DFT results

At the r²SCAN level, AgDyBaSe3 in Cmcm (remark: 4f moments left out) shows a magnetic moment of 0.00 μB per formula unit. According to r²SCAN+rVV10, γ-TiAl in P4/mmm (remark: the magnetic order is undecided) has a magnetic moment of 0.00 μB per formula unit. At the r²SCAN level, PVO4 in Cmmm (remark: not the ground state) shows a magnetic moment of 1.99 μB per formula unit. According to r²SCAN+U, Cs3In2PuBr9 in C2/m has a magnetic moment of 0.00 μB per formula unit. At the revTPSS level, Ba2YCu4O8 in Cmmm shows a magnetic moment of 0.00 μB per formula unit. According to r²SCAN+rVV10, Hf8P9Se7 in P4mm has a magnetic moment of 0.00 μB per formula unit. At the r²SCAN level, In5Au2Cs in Immm shows a magnetic moment of 0.00 μB per formula unit. According to r²SCAN, Pt3Sr2O9 in I23 has a magnetic moment of 2.00 μB per formula unit.